- MgSb2O2(PO4)2 (P1): DFT (r2SCAN) 5s orbital population per Sb atom (occupied states) 1.2, centroid of the occupied Sb 5s PDOS (E_VBM = 0) -6.45 eV, 5p orbital population per Sb atom (occupied states) 1.2, centroid of the occupied Sb 5p PDOS (E_VBM = 0) -5.28 eV, 3p orbital population per P atom (occupied states) 1.1, centroid of the occupied P 3p PDOS (E_VBM = 0) -5.90 eV
- Ba2Cd(OH)6 (P21/c): DFT (r2SCAN) 1s orbital population per H atom (occupied states) 0.3, centroid of the occupied H 1s PDOS (E_VBM = 0) -4.96 eV
- SrNb4O8 (Cm): DFT (r2SCAN) 4d orbital population per Nb atom (occupied states) 3.0, barycentre of the filled part of the Nb 4d band referenced to the Fermi energy -5.33 eV, 2p orbital population per O atom (occupied states) 4.9, barycentre of the filled part of the O 2p band referenced to the Fermi energy -6.02 eV
- KCdVCl6 (Cc): r2SCAN+U+rVV10 3p orbital population per Cl atom (occupied states) 5.6, centroid of the occupied Cl 3p PDOS (E_VBM = 0) -2.18 eV
- NiPtGa (Pnma): DFT (r2SCAN) 3d orbital population per Ni atom (occupied states) 8.9, barycentre of the filled part of the Ni 3d band referenced to the Fermi energy -1.62 eV, 5d orbital population per Pt atom (occupied states) 9.0, barycentre of the filled part of the Pt 5d band referenced to the Fermi energy -3.81 eV, 4s orbital population per Ga atom (occupied states) 1.2, barycentre of the filled part of the Ga 4s band referenced to the Fermi energy -7.62 eV
- ordered In0.25Al0.75As (P-43m): DFT (r2SCAN) 5s orbital population per In atom (occupied states) 1.0, centroid of the occupied In 5s PDOS (E_VBM = 0) -5.61 eV, 5p orbital population per In atom (occupied states) 1.7, 3p orbital population per Al atom (occupied states) 1.7, 4s orbital population per As atom (occupied states) 1.4, centroid of the occupied As 4s PDOS (E_VBM = 0) -10.65 eV
- La6Ge3Se14 (P3): r2SCAN+rVV10 4p orbital population per Se atom (occupied states) 4.5, centroid of the occupied Se 4p PDOS (E_VBM = 0) -2.50 eV
- NaBaCr2F9 (P21/c): r2SCAN+U 5p orbital population per Ba atom (occupied states) 6.0, centroid of the occupied Ba 5p PDOS (E_VBM = 0) -10.20 eV, 3d orbital population per Cr atom (occupied states) 3.9, centroid of the occupied Cr 3d PDOS (E_VBM = 0) -2.10 eV, 2p orbital population per F atom (occupied states) 5.7, centroid of the occupied F 2p PDOS (E_VBM = 0) -3.63 eV